First-principles data

compound & symmetry & functional & remark & result \\
\hline
Ca3Zr2O7 & Cmcm & r2SCAN+rVV10 & - & unit-cell volume (Z = 4) 649.9 Å³ \\
BiCs$_{2}$F$_{6}$Rb & Fm$\bar{3}$m & PET-MAD-S 1.6 (machine-learned potential) & - & conventional cell volume 942.2 Å³; number of atoms in the cell 40; volume per atom 23.55 Å³ \\
NiPt$_{3}$Si$_{8}$Ti$_{4}$ & Pm & GGA-PBE & - & unit cell volume 245.6 Å³; number of formula units Z 1 \\
C$_{3}$Ta$_{2}$V$_{2}$ & R3m & optPBE-vdW & - & unit cell volume (hexagonal axes) 237.8 Å³; number of atoms in the cell 21 \\
CdInLiSe$_{3}$ & Cm & MACE-MPA-0 (machine-learned potential) & - & volume of the unit cell (12 atoms) 335.4 Å³ \\
SmNiFeIn$_2$ & I-4m2, no. 119 & MACE-MPA-0 (machine-learned potential) & doubtful: it relaxed to a cell whose proportions differ from the given one's by over 8% & volume of the unit cell (Z = 2) 208.7 Å³ \\
La3Au2Ag3 & P-62m & r2SCAN meta-GGA & - & conventional cell volume (Z = 1) 204.4 Å³ \\
AlCo & R$\bar{3}$m & SevenNet-0 (machine-learned potential) & - & cell volume V (hexagonal axes) 76.75 Å³; number of atoms in the cell 6 \\
Ag5Cu2Au & Pmm2 & r2SCAN meta-GGA & - & unit cell volume 127.1 Å³; number of formula units Z 1; volume per atom 15.89 Å³ \\
Si$_{2}$Ta$_{3}$ & P4/mbm & r2SCAN meta-GGA & - & volume of the conventional unit cell 156.2 Å³; number of formula units Z 2; volume per atom 15.62 Å³ \\
RuTa & P4/mmm & PET-OMat-S (machine-learned potential) & - & cell volume V (Z = 1) 31.99 Å³ \\
Au$_{4}$LaMgZn$_{2}$ & R$\bar{3}$m & PET-MAD-S 1.6 (machine-learned potential) & - & volume of the conventional unit cell (hexagonal axes, 24 atoms) 467.7 Å³ \\
IrPd & P$\bar{6}$m2 & GGA-PBEsol & - & unit-cell volume (2 atoms) 28.57 Å³; volume per atom 14.28 Å³ \\
ScSi2 & Cmcm & r2SCAN meta-GGA & - & unit-cell volume 202.0 Å³; number of formula units Z 4; volume per atom 16.83 Å³ \\
CuZn14Ga4Al5V8N32 & P1 & r2SCAN meta-GGA & - & conventional cell volume 720.6 Å³; number of formula units Z 1; volume per atom 11.26 Å³ \\
Ag$_{3}$Ni$_{3}$Sn$_{2}$ & Pmm2 & GGA-PBEsol & - & unit-cell volume (8 atoms) 122.3 Å³ \\
Cu$_{2}$S$_{4}$W & I$\bar{4}$2m & GGA-PBE & - & volume of the conventional unit cell 356.3 Å³; number of formula units Z 2 \\
RbRhSe$_{2}$ & R$\bar{3}$m & DFT-LDA & - & unit-cell volume (hexagonal axes, Z = 3) 275.1 Å³ \\
Zn3PCl3 & Pm & r2SCAN+rVV10 & - & cell volume V (7 atoms) 164.5 Å³ \\
As$_{2}$Ba$_{6}$O & P2$_{1}$/c & r2SCAN+rVV10 & - & conventional cell volume 659.3 Å³; number of formula units Z 2 \\
Ag2BiSb & P-6m2 & r2SCAN meta-GGA & - & unit cell volume 98.84 Å³; number of atoms in the cell 4 \\
BrClCuO$_{2}$Sr$_{2}$ & I4mm & GGA-PBEsol & - & volume of the unit cell 255.7 Å³; number of atoms in the cell 14 \\
MoSe$_{4}$V & Cm & HSE06+D3(BJ) & - & volume of the conventional unit cell 218.4 Å³; number of formula units Z 2 \\
ordered Ge$_{0.5}$Si$_{0.5}$O$_{2}$ & P$\bar{4}$2$_{1}$m & SevenNet-l3i5 (machine-learned potential) & - & cell volume 105.6 Å³; number of atoms in the cell 12 \\
Rb4ZnCdPbSn & Cm & vdW-DF-cx & - & conventional cell volume (16 atoms) 617.1 Å³ \\
Cu4Al7 & I4/mmm & r2SCAN meta-GGA & - & unit cell volume 308.0 Å³; number of formula units Z 2; volume per atom 14.00 Å³ \\
zinc blende GeSi & - & MACE-MPA-0 (machine-learned potential) & - & unit cell volume 173.6 Å³; number of formula units Z 4 \\
LaSiZn & I4$_{1}$md & SevenNet-l3i5 (machine-learned potential) & - & volume of the unit cell (Z = 4) 269.8 Å³ \\
PrPt & Pnma & r2SCAN0 & - & unit cell volume 196.3 Å³; number of formula units Z 4; volume per atom 24.54 Å³ \\
ordered Na$_{0.2}$Li$_{0.8}$I & Cmc2$_{1}$ & r2SCAN+rVV10 & - & volume of the conventional unit cell (40 atoms) 1360 Å³; volume per atom 34.00 Å³ \\
MoN$_{3}$W$_{2}$ & R32 & r2SCAN meta-GGA & - & cell volume V (hexagonal axes) 182.6 Å³; number of formula units Z 3; volume per atom 10.15 Å³ \\
Ag2CuSn & P-6m2 & GGA-PBEsol & - & conventional cell volume 139.9 Å³; number of atoms in the cell 8; volume per atom 17.49 Å³ \\